Simulation summary

When Ga2Cu4LaCa2 in C2/m is calculated with r2SCAN, the real part of the dielectric function at 633 nm is -9.5 and the imaginary permittivity ε″ at 633 nm is 13. When CuPtPS2 in Cmc21 is calculated with r2SCAN (remark: doubtful: the gap is so narrow that the bands may be crossed or inverted), the calculated electronic band gap is 0.1 eV. When NaRhC2O6 in R-3 is calculated with r2SCAN, the linear pressure coefficient of Eg is 9.6 meV/GPa, the calculated change in band gap per unit volumetric strain is -0.65 eV, the calculated aV (lowest direct gap) is -0.93 eV and the bulk modulus (K) is 67.5 GPa. We ran r2SCAN on Pd2AgS3 in P-3m1 and found that its average volume per atom is 18 Å³/atom. We ran r2SCAN+rVV10 on antifluorite Rh2P(111) on a fergusonite GdNbO4(110) substrate, lattice match 3 and found that its minimum atom–atom distance between film and substrate is 2.17 Å and its interfacial dipole is 1.39 eV. When F_O–F_O in rutile SnO2 is calculated with HSE06, the magnetic moment (q = +2) is 0 μB. When P42/mnm TiO2(100) on P42/mnm ZnF2(100), fit 3 is calculated with r2SCAN+rVV10, the work of separation per unit area is 1.32 J/m², the minimum atom–atom distance between film and substrate is 1.86 Å and the interfacial dipole is -0.00525 eV. We ran r2SCAN on Pt5NiSc4 in C2/m and found that its Sc 3d partial density of states at the Fermi level per eV per Sc atom is 0.61, its Ni 3d partial density of states at the Fermi level per eV per Ni atom is 0.80 and its Pt 5d partial density of states at the Fermi level per eV per Pt atom is 0.18. We ran r2SCAN on Mn3CrV2 in P4/mmm and found that its free-carrier plasma frequency is 4.58 eV, its square root of the mean-square Fermi velocity is 5.85 ×10⁵ m/s, its ρλ is 14.5 ×10⁻¹⁶ Ω m², its minimum plasma frequency is 4.56 eV, its maximum Drude plasma frequency is 4.62 eV and its ρ0λ along the best axis is 14.0 ×10⁻¹⁶ Ω m². We ran HSE06 on chalcopyrite ZnSnP2 in I-42d and found that its electron effective mass m* is 0.11 mₑ. We ran r2SCAN+rVV10 with HSE06 band edges on rhombohedral LaAlO3(0001) on orthorhombic BaSiO3(001) and found that its VBO (LaAlO3 relative to BaSiO3) is -0.295 eV and its CBO (LaAlO3 relative to BaSiO3) is -1.51 eV. We ran r2SCAN with HSE06 band edges on Mg on Tb's site in TbTaO4 in C2/c (remark: further charges may be stable) and found that its 0–0 transition energy for electron capture starting from charge state 0 is 4.81 eV, its relaxation energy E_rel (electron capture, initial charge 0) is 1.32 eV, its avg. phonon energy (e⁻ capture at q = 0) is 44 meV, its lower limit on the Huang–Rhys factor for electron capture by a center of charge 0 is 29.8, its classical barrier height Eb for radiationless electron capture at defect charge 0 is 2.30 eV and its luminescence band maximum for radiative capture of an electron by the defect with charge 0 is 3.49 eV. We ran r2SCAN on CeCo2Si2 in I4/mmm and found that its volume dependence of the magnetic moment, ∂ln m/∂ln V is 2.69 and its bulk modulus (K) is 128 GPa. When Hf2MoFe in Fm-3m is calculated with r2SCAN-L (remark: doubtful), the mean Fermi velocity ⟨vF⟩ is 3.308 10⁵ m/s. When LiGa4VO8 in C2/m is calculated with r2SCAN+U shifted to the HSE06 gap, the absorption threshold for vertical transitions at α = 1 μm⁻¹ is 3.40 eV, the calculated absorption onset relative to the band gap is 0.54 eV, the absorption threshold for vertical transitions at α = 10 μm⁻¹ is 5.15 eV, the linear absorption coefficient (direct transitions, 589 nm) is 0.00 per μm and the ideal PCE at 0.5 μm absorber thickness (direct transitions only) is 1.0 %. When GdSnO in P4/nmm is calculated with HSE06 (remark: doubtful), the average DOS within approximately ±0.4 eV of the Fermi level is 0.188 states/eV per atom. We ran r2SCAN+rVV10 on HgBaS2 in Pmc21 and found that its energy above hull (E_hull) is 0.0 meV/atom, its energy of cohesion is 3.68 eV atom⁻¹, its density is 6.01 g/cc and its ΔHf (incl. SOC) is -1.410 eV atom⁻¹. In experiments on HgBaS2 (Pmc21), the density is 5.92 g/cm³ (measured density). When GdCN2Cl in P21/m is calculated with r2SCAN, the principal component of the electric field gradient at the gadolinium site is -14.1 ×10²¹ V/m², the EFG asymmetry parameter η at the Gd site is 0.30, the magnitude of the Gd quadrupole coupling constant is 434 MHz, the frequency of the uppermost Gd NQR line is 220 MHz, the principal component of the electric field gradient at the carbon site is -4.14 ×10²¹ V/m² and the EFG asymmetry parameter η at the C site is 0.26. We ran r2SCAN+SOC on AuRbSe in Pmma and found that its valence-band spin splitting is 0.00 meV, its coefficient α of the SOC-induced valence-band spin splitting is 0.00 eV Å, its conduction-band spin splitting is 0.00 meV and its CB spin-splitting coefficient α is 0.00 eV Å. When SrBiF7 in P21/m is calculated with r2SCAN, the rms vibrational amplitude of F in the a direction at 298 K is 0.133 Å, the rms displacement of F along the b axis at 298 K is 0.143 Å and the root-mean-square displacement of fluorine along the c axis at 298 K is 0.136 Å. When VKOF3 in Pnma is calculated with r2SCAN+U shifted to the HSE06 gap, the absorption threshold for vertical transitions at α = 1 μm⁻¹ is 4.37 eV, the calculated absorption onset relative to the band gap is 0.00 eV, the absorption threshold for vertical transitions at α = 10 μm⁻¹ is 6.88 eV, the linear absorption coefficient (direct transitions, 589 nm) is 0.00 per μm and the ideal PCE at 0.5 μm absorber thickness (direct transitions only) is 0.0 %. We ran r2SCAN on Sn3Ca9O2 in P-3m1 and found that its density is 3.56 g/cc, its decomposition energy ΔEd (compound minus competing phases) is 20 meV/atom and its energy of cohesion is 3.88 eV atom⁻¹. We ran HSE06 on the (001) surface plane of Zn(NO3)2·2H2O in P21/c (2 O termination above N, from the bulk band edges) and found that its E_vac − E_CBM is 4.3 eV. When Co2Ba2CsF11 in I-4m2 is calculated with r2SCAN+U, the energy separation to the next valence band of the same spin is 0.00 eV.